First-principles data

LiAgV2O6 [R3] by r²SCAN+D4 → magnetic moment 0.00 μB per formula unit
BaSrSi [Pnma] by DFT (r2SCAN) → magnetic moment per formula unit 0.00 μB
KLi3I4 [I-42m] by DFT (r2SCAN) → net magnetic moment 0.00 μB/formula unit
TlCoZrF7 [Cmcm] by PBE+U (remark: another spin order may be lower) → net magnetic moment 3.0 μB/formula unit
BaLa2Co5NiSi6 [I-4m2] by DFT (r2SCAN) (remark: the magnetic order is undecided) → net magnetic moment 0.00 μB per formula unit
InMnVF6 [P312] by DFT (LDA) (remark: another spin order may be lower) → magnetic moment per formula unit 7.00 μB
Ti3O5 [Cmcm] by r²SCAN+U → net moment 0.00 μB/formula unit
MnRhPtAl [F-43m] by HLE17 (remark: another spin order may be lower) → magnetic moment 4.88 μB per formula unit
Dy4Hg5Zn2 [P2/m] by r²SCAN+rVV10 (remark: 4f moments left out) → total magnetic moment 0.00 μB per formula unit
BaRu4B4 [P42/n] by DFT (r2SCAN) → magnetic moment per formula unit 0.00 μB
RbCd2F6 [P-31m] by DFT (r2SCAN) → magnetic moment 1.00 μB per formula unit
Cs2Zn3S4 [C222] by DFT-PBE → total magnetization 0.00 μB per formula unit